Computed values

Crystal  Space group  Functional  Result
CrPt7  P-1  MACE-MPA-0 (machine-learned potential)  conventional cell volume (Z = 1) 122.6 Å³; volume per atom 15.33 Å³
Mo3TiTe8  P-3m1  r2SCAN+D4  conventional cell volume (Z = 2) 629.3 Å³
LiMgTe2  Amm2  DFT (LDA)  conventional cell volume (8 atoms) 208.9 Å³
Cd2LiCsS3  P2221  DFT (r2SCAN)  conventional cell volume (Z = 2) 363.6 Å³; volume per atom 25.97 Å³
cuprite cuprous oxide  -  DFT (LDA)  conventional cell volume (6 atoms) 72.64 Å³
In8AgMg2  P4/mmm  DFT (r2SCAN)  conventional cell volume 268.4 Å³; number of formula units Z 1
CoPtGeSi  P21  PET-OMat-S (machine-learned potential)  conventional cell volume (8 atoms) 110.3 Å³; volume per atom 13.79 Å³
cassiterite (tin dioxide)  -  DFT (LDA)  conventional cell volume (Z = 2) 71.30 Å³
Zn7CaO12  Im-3  DFT-PBEsol  conventional cell volume (40 atoms) 409.7 Å³; volume per atom 10.24 Å³
AlTi2  P63/mmc  HISS  conventional cell volume 97.01 Å³; number of atoms in the cell 6
Ta5W  P4/mmm  DFT (LDA)  conventional cell volume (Z = 1) 101.6 Å³
B1 sodium fluoride  -  DFT (r2SCAN)  conventional cell volume 96.71 Å³; number of atoms in the cell 8
barium triselenide  Aea2  PBEsol+D3(BJ)  conventional cell volume (16 atoms) 458.7 Å³
ZnMgSi2O6  Pbca  r2SCAN+rVV10  conventional cell volume 848.0 Å³; number of formula units Z 8; volume per atom 10.60 Å³
Al2GaP2As  P3m1  DFT (r2SCAN)  conventional cell volume 127.1 Å³; number of atoms in the cell 6
BaIn2Si2  Cmcm  DFT (r2SCAN)  conventional cell volume 547.2 Å³; number of formula units Z 4; volume per atom 27.36 Å³